Within r2SCAN meta-GGA, Na3MnPu3S8 [R-3m, #166] is found to have a cell volume per atom of 24 A^3/atom.
Within optB88-vdW, Sr3C [Cmme] (at 0.5 GPa) is found to have a cell volume per atom of 35 A^3/atom.
Sc4AuSiC2 [P-6m2] was studied in r2SCAN meta-GGA, where its cell volume per atom equals 17 A^3/atom.
PbSi2O6 [C2/c, #15] was studied in r2SCAN+rVV10, where its cell volume per atom equals 13 A^3/atom.